| crystal | theory | remark | average Born effective charge of Al [e] | average Born effective charge of B [e] | average Born effective charge of O [e] | average Born effective charge of Si [e] |
|---|---|---|---|---|---|---|
| Si₁₈.₈Al₁₃B₄.₃O₆₃.₈ glass | r2SCAN+rVV10 | a learned potential made the glass | 2.67 | 2.17 | -1.63 | 3.17 |